First-principles data

## CSe$_2$ (carbon diselenide) (P4$_2$/mnm, #136)
HSE06+D3 results
unit cell volume: 213.7 Å³
number of formula units Z: 2

## GaNbI$_8$ (Cmcm, #63)
r2SCAN+U results
unit cell volume: 1750 Å³
number of formula units Z: 4

## Pd$_6$AuAs (C2/m, #12)
DFT-r2SCAN results
unit cell volume (Z = 2): 246.6 Å³
volume per atom: 15.41 Å³

## Y$_3$Ga$_2$Ge$_2$ (C2/m, #12)
BEEF-vdW results
unit cell volume (Z = 2): 313.7 Å³